We ran r2SCAN meta-GGA on PdGeTe (F-43m, #216) and found that its convex hull distance ΔE_hull is 175 meV atom⁻¹, its cohesive energy is 3.57 eV/atom, its N(EF) is 0.13 per eV per atom, its bare Sommerfeld coefficient is 0.93 mJ/(mol K²), its crystallographic density Dx is 7.68 g/cc and its ΔHf (incl. SOC) is -0.150 eV/atom.

When CuNiInF6 (P-31c) is calculated with r2SCAN+U, the constant-volume heat capacity at 50 K is 47.7 J/(mol K), the constant-volume heat capacity at 100 K is 103.5 J/(mol K), the constant-volume heat capacity at 200 K is 170.1 J/(mol K), the constant-volume heat capacity at 298 K is 196.2 J/(mol K), the constant-volume heat capacity at 600 K is 216.9 J/(mol K) and the constant-volume heat capacity at 1000 K is 221.4 J/(mol K).

When NaSrBO3 (sodium strontium orthoborate) (P21/c, #14) is calculated with r2SCAN meta-GGA, the constant-volume heat capacity at 50 K is 19.2 J/(mol K), the constant-volume heat capacity at 100 K is 54.6 J/(mol K), the constant-volume heat capacity at 200 K is 89.4 J/(mol K), the constant-volume heat capacity at 298 K is 106.8 J/(mol K), the constant-volume heat capacity at 600 K is 131.4 J/(mol K) and the constant-volume heat capacity at 1000 K is 142.2 J/(mol K).

In experiments on Al2Ca (Fd-3m), the density is 2.405 g/cm³ (X-ray density). We ran r2SCAN meta-GGA on Al2Ca (P63/mmc, #194) and found that its convex hull distance ΔE_hull is 36 meV atom⁻¹, its cohesive energy is 3.42 eV/atom, its N(EF) is 0.14 per eV per atom, its bare Sommerfeld coefficient is 1.02 mJ/(mol K²) and its crystallographic density Dx is 2.30 g/cc.

We ran PBEsol+DMFT on Pd2HfMg (Fm-3m, #225) and found that its γ is 5.520 mJ/(mol K²).

We ran r2SCAN meta-GGA on BeFe2Si (I4/mmm, #139) and found that its convex hull distance ΔE_hull is 72 meV atom⁻¹, its cohesive energy is 4.62 eV/atom, its N(EF) is 0.55 per eV per atom, its bare Sommerfeld coefficient is 5.16 mJ/(mol K²) and its crystallographic density Dx is 6.24 g/cc.

When Sn3RhNi2Sc3 (P-62m, #189) is calculated with r2SCAN meta-GGA, the convex hull distance ΔE_hull is 15 meV atom⁻¹, the cohesive energy is 4.80 eV/atom, the N(EF) is 0.36 per eV per atom, the bare Sommerfeld coefficient is 7.56 mJ/(mol K²), the crystallographic density Dx is 7.27 g/cc and the ΔHf (incl. SOC) is -0.727 eV/atom.

When Ni3Ca2As (R-3m, #166) is calculated with PBEsol+DMFT, the γ is 8.322 mJ/(mol K²).